Computed values

According to r²SCAN with HSE06 band edges, a MgEr/AlGaN2(10-10) Schottky junction (remark: this method failed its lab check; 4f levels left out) has a ΦBn of 1.46 eV and a ΦBp of 2.72 eV.
According to r²SCAN with HSE06 band edges, a copper-for-zinc substitution in tetragonal Zn3P2S8 (space group P-4n2) (Wyck. 2a, frac. coords. 0 0 0) (remark: further charges may be stable) has an acceptor ionization energy (0/1−) of 0.90 eV and a (0/1−) charge transition level below the CBM of 2.56 eV.
At the HSE06 level, tetragonal Ba3Fe2O7 (space group I4/mmm) shows a theoretical Eg (one spin channel) of 2.24 eV.
At the rMS-RPBEl level, tetragonal TaAu (space group P4/nmm) ((4,4) superlattice) shows a ΔHf of -0.11 eV/atom.
At the HSE12+SOC level, trigonal HfNb2VN4 (space group P3m1) shows a volume per atom of 10.2 Å³ per atom.
At the r2SCAN level, tetragonal SrPt2SnSi (space group P4/nmm) shows an ε2^inter(0.5 eV) of 44, an ε2^inter(0.75 eV) of 38, an ε2^inter(1 eV) of 34, an ε2^inter(1.25 eV) of 35, an ε2^inter(1.5 eV) of 23 and an ε2^inter(2 eV) of 15.
At the r²SCAN with HSE06 band edges level, interstitial O in Ag2O3 (space group Fdd2) (in equilibrium with the phases into which the crystal would decompose) (remark: further charges may be stable) shows an E_form at the VBM (q = 0) of 1.18 eV.
According to r²SCAN with HSE06 band edges, crystalline Ir3Hf on amorphous HfO2 with 4.5 O/nm² between them (remark: a learned potential made the glass; doubtful) has a ΦBp of 3.144 eV.
At the OFR2 level, CoCuAl (space group I4mm) shows a density of states within about 0.2 eV of the Fermi energy of 0.465 states/eV per atom and a Fermi velocity averaged over the Fermi surface of 4.040 10⁵ m/s.
At the r2SCAN level, orthorhombic Mg7Pt2Au2 (space group Imm2) shows a real permittivity ε′ at 633 nm of -14 and an ε″(633 nm) of 12.
At the HSE06+SOC level, holes in In2F3 (space group C2/m) shows a maximum PF/τ at 300 K of 6.9 ×10¹⁰ W/(m K² s), a maximum PF/τ at 600 K of 17 ×10¹⁰ W/(m K² s) and a maximum PF/τ at 900 K of 26 ×10¹⁰ W/(m K² s).
According to r2SCAN, ScMgAg (space group Pnma) has an electric field gradient (EFG) Vzz at scandium nuclei of 1.81 ×10²¹ V/m², a Sc quadrupolar asymmetry parameter ηQ of 0.71, a Sc quadrupolar coupling constant CQ (absolute value) of 9.65 MHz, a frequency of the uppermost Sc NQR line of 1.96 MHz, an electric field gradient (EFG) Vzz at magnesium nuclei of 1.02 ×10²¹ V/m² and a Mg quadrupolar asymmetry parameter ηQ of 0.47.
According to r2SCAN, hexagonal Mn3Ge (space group P63/mmc) has a ħω_p (intraband, unscreened) of 3.04 eV, a lowest plasmon excitation energy of 16.94 eV, a solar absorptivity of the opaque material of 45 %, a luminous transmittance T_lum for a 10 nm thin film of 25 % and an avg. Im ε_inter for λ from 800 to 2500 nm of 37.
According to BEEF-vdW, monoclinic Si4CSn3 (space group Cm) (under 1.5 GPa) has a volume per atom of 22.0 Å³ per atom.
At the r2SCAN level, orthorhombic Ca6Si5N2 (space group Pmmn) shows an average volume of calcium atoms by Bader partitioning of 14.4 Å3, an average volume of silicon atoms by Bader partitioning of 29.4 Å3 and an average volume of nitrogen atoms by Bader partitioning of 20.0 Å3.
According to r2SCAN, monoclinic Rb2TiCl2F4 (space group C2/m) has an energy above the hull (EAH) of 29 meV per atom, an atomisation energy per atom of 4.40 eV/atom and a crystal density of 3.19 g/cc.
At the r²SCAN+SOC level, a gallium-for-silicon substitution in tetragonal Ni6SiS2 (space group I4mm) (1 out of 4) shows a density of states within about 0.4 eV of the Fermi energy of 0.603 states/eV per atom.
At the Boltzmann equation in the hybrid HSE06 level, Ba2CuTeO6 (space group I4/mmm) (temperature: 300, grain: 20) (remark: without scattering by spins) shows an orientationally averaged κph at T = 300 K from the BTE with HSE06 force constants of 3.19 W/m-K, a lowest directional lattice thermal conductivity at 300 K from the Boltzmann transport equation with HSE06 of 1.70 W/m-K, a ratio of maximum to minimum directional lattice thermal conductivity at 300 K from the Boltzmann transport equation with HSE06 of 2.31 and an orientation-averaged phonon thermal conductivity at 300 K for a crystallite size of 20 nm, calculated with the HSE06 hybrid functional of 2.22 W/m-K.
According to r2SCAN, orthorhombic GaCrSe3 (space group Pnma) has an ω_max of 297 cm⁻¹, a maximum longitudinal phonon frequency at the Gamma point of 296 cm⁻¹, a phonon band centre of 173 cm⁻¹, a Debye temperature from the mean phonon frequency of 331 K, a width of the widest forbidden frequency range between phonon bands of 25 cm⁻¹ and a ZPVE of 32.1 meV per atom.
According to r2SCAN, TiRh4Zn2Al (space group P4/mmm) has a bulk resistivity at room temperature of 6.6 micro-ohm cm.
At the PBEsol level, Sr2FeO2F2 (space group I4/mmm) shows a theoretical E_gap of 0.00 eV.
According to PET-MAD-S 1.6 (machine-learned potential), rhombohedral Nb3Mo3SnGe (space group R3) has a ΔHf of -0.20 eV/atom.
According to r²SCAN+rVV10, monoclinic AgCuTiTe3 (space group C2/m) has a ratio of bulk to shear moduli (K/G) of 2.05, a longitudinal wave velocity of 3.38 km/s, a shear wave velocity of 1.84 km/s, an average speed of sound of 2.05 km/s, a characteristic Debye temperature Θ of 210 K and a minimum lattice contribution to the thermal conductivity of 0.46 W/m-K.
According to N12, tetragonal FePdPt2 (space group P4/mmm) has a volume per atom of 14.3 Å³ per atom.
At the r2SCAN level, tetragonal Ti2TaP2 (space group P4/mbm) (remark: metallic, and in good metals electrons carry most of the heat) shows a ratio of bulk to shear moduli (K/G) of 1.78, a longitudinal wave velocity of 6.27 km/s, a shear wave velocity of 3.56 km/s, an average speed of sound of 3.95 km/s, a characteristic Debye temperature Θ of 482 K and a minimum lattice contribution to the thermal conductivity of 1.2 W/m-K.
According to r2SCAN, cubic Co4AlSe8 (space group F-43m) has an ε2^inter(0.5 eV) of 30, an ε2^inter(0.75 eV) of 6.5, an ε2^inter(1 eV) of 8.8, an ε2^inter(1.25 eV) of 15, an ε2^inter(1.5 eV) of 16 and an ε2^inter(2 eV) of 14.
According to r2SCAN, tetragonal TiPd9Al2 (space group P4/mmm) has a ħω_p (intraband, unscreened) of 3.59 eV, a minimum unscreened ħω_p over polarizations of 3.01 eV, a LSPR quality factor −ε′/ε″ (λ = 633 nm) of 0.04, a solar absorptivity of the opaque material of 37 %, a luminous transmittance T_lum for a 10 nm thin film of 13 % and a width of the hyperbolic region of 0.00 eV.
At the r²SCAN+rVV10 level, orthorhombic La3AuN (space group Ima2) shows a Fermi-level DOS including spin-orbit effects of 0.65 per eV per atom.
At the r²SCANh level, rhombohedral Bi2MnTe4 (space group R-3m) shows a bulk modulus B0 of 23 GPa.
According to r2SCAN, monoclinic Ti8AlGe2 (space group C2/m) has a Ge quadrupolar coupling constant CQ (absolute value) of 25.1 MHz and a frequency of the uppermost Ge NQR line of 4.08 MHz.
According to r2SCAN, tetragonal Zr3VFe4 (space group P4/mmm) has a CIE 1976 lightness of 77, a CIELAB a* of 0.00, a CIELAB yellow-blue coordinate b* of 2 and a C* of 2.
At the HSE06+D3 level, monoclinic SmInS3 (space group P21/m) (remark: 4f moments left out) shows a net magnetization of 0.00 μB/atom.